Simulation summary

## WZn6 in Fm-3m, Mo substituting for W, 1 in 4
HSE06 results
electronic density of states near the Fermi level (within about 0.4 eV): 0.451 states/eV per atom

## ordered Ti₀.₇₅Hf₀.₂₅ in P6₃/mmc, No. 194
HSE06 results
electronic density of states near the Fermi level (within about 0.4 eV): 0.703 states/eV per atom
maximum zone-centre phonon frequency ω_max of the modelled cell: 256.2 cm^-1

## Sc₂CoAl₃ in P6₃/mmc, No. 194
r2SCAN results
electronic density of states near the Fermi level (within about 0.4 eV): 0.634 states/eV per atom

## Mg₂PdGa₈ in P4/mmm, No. 123, neutral native Ga interstitial, simulation box of 33 atoms
PBEsol results
electronic density of states near the Fermi level (within about 0.4 eV): 0.362 states/eV per atom

## Zr2AuAl2 in C2/m, Pd substituting for Au, 16.7% Pd
r²SCAN+SOC results
electronic density of states near the Fermi level (within about 0.4 eV): 0.587 states/eV per atom

## FeSi2 in P4/mmm, Sc substituting for Fe, 12.5% Sc
PBEsol+SOC results
electronic density of states near the Fermi level (within about 0.4 eV): 0.492 states/eV per atom
net spin magnetisation per cell: 2.184 μB
maximum local spin moment: 0.364 μB
maximum magnitude of the site-projected orbital moment: 0.004 μB

## Fe₃GaSi₂ in P6/mmm, No. 191, -1.6% (0001) biaxial strain
r²SCAN+SOC results
electronic density of states near the Fermi level (within about 0.4 eV): 0.336 states/eV per atom
maximum local spin moment: 1.930 μB
maximum magnitude of the site-projected orbital moment: 0.041 μB

## Ge₃SbGaTe₆ in R3m, No. 160
vdW-DF3-opt1 results
electronic density of states near the Fermi level (within about 0.4 eV): 0.365 states/eV per atom

## BaZnGe in Cmcm
HSE06 results
electronic density of states near the Fermi level (within about 0.4 eV): 0.194 states/eV per atom

## La8As2Sb2SeS3 in C2/m
HISS results
electronic density of states near the Fermi level (within about 0.4 eV): 0.324 states/eV per atom

## ordered NbWS₃.₅Se₀.₅ in P3m1, No. 156
r²SCAN+rVV10 results
electronic density of states near the Fermi level (within about 0.4 eV): 0.359 states/eV per atom

## CoGa₅ in I4/mcm, No. 140
r²SCAN+rVV10 results
electronic density of states near the Fermi level (within about 0.4 eV): 0.334 states/eV per atom

## NbSn₂S₆ in R3̄, No. 148
r2SCAN results
electronic density of states near the Fermi level (within about 0.4 eV): 0.240 states/eV per atom

## TaMnCoGa in F4̄3m, No. 216
PBEsol results
electronic density of states near the Fermi level (within about 0.4 eV): 0.505 states/eV per atom

## C15 ThOs₂, Y substituting for Th, doped with 25% yttrium
vdW-DF2 results
electronic density of states near the Fermi level (within about 0.4 eV): 1.077 states/eV per atom

## Mo₂AsN in Pmm2, No. 25
OFR2 results
electronic density of states near the Fermi level (within about 0.4 eV): 0.615 states/eV per atom

## YRh₂GaSi in P4/nmm, No. 129
HISS results
electronic density of states near the Fermi level (within about 0.4 eV): 0.430 states/eV per atom

## LiZrPdAl in P4̄3m, No. 215
PBEsol results
electronic density of states near the Fermi level (within about 0.4 eV): 0.299 states/eV per atom

## Ba₂CaYTe₄ in P2/m, No. 10
r²SCAN+SOC results
electronic density of states near the Fermi level (within about 0.4 eV): 0.313 states/eV per atom

## In3AsSb2 in P-3m1, P3m1 order with 33% unlike pairs
PBEsol results
remark: doubtful: a label or description may not fit the structure that was computed
electronic density of states near the Fermi level (within about 0.4 eV): 0.531 states/eV per atom
energy difference ΔE with respect to the P3̄m1 arrangement having 33% dissimilar-atom pairs: 0.352 meV atom⁻¹

## TiRh₄Zn₂Ge in P4/mmm, No. 123, neutral Zn-site vacancy (site 1 of 2), simulation box of 32 atoms
PBEsol results
electronic density of states near the Fermi level (within about 0.4 eV): 0.252 states/eV per atom

## TiNi₃ in Fmmm, No. 69
LDA results
electronic density of states near the Fermi level (within about 0.4 eV): 0.908 states/eV per atom

## W₂CoRuCu₃Ni in C2/m, No. 12
PBEsol results
electronic density of states near the Fermi level (within about 0.4 eV): 1.051 states/eV per atom
spin polarization ratio near the Fermi energy: 4.87 %
maximum zone-centre phonon frequency ω_max of the modelled cell: 258.2 cm^-1
maximum local spin moment: 0.448 μB

## FeCo₃ in I4/mmm, No. 139, neutral Fe-site vacancy, simulation box of 32 atoms
BEEF-vdW results
electronic density of states near the Fermi level (within about 0.4 eV): 1.089 states/eV per atom
spin polarization ratio near the Fermi energy: -61.56 %
net spin magnetisation per cell: 56.73 μB
maximum local spin moment: 2.576 μB